Q: What does r2SCAN+D4 give for BiScAlTe3 (P-3m1)?
A: The net magnetic moment is 0.00 μB per atom.

Task: estimate the r2SCAN+U result for PuCaRa$_2$O$_6$ (C2/m, no. 12).
Answer: net magnetic moment 0.00 μB per atom

Q: What does r2SCAN+U give for TiMn$_3$O$_6$ (P1, no. 1)?
A: The net magnetic moment is 1.30 μB per atom.

Task: estimate the r2SCAN+rVV10 result for Ti$_4$C$_3$Sb$_2$ (P6$_3$/mmc, no. 194).
Answer: net magnetic moment 0.00 μB per atom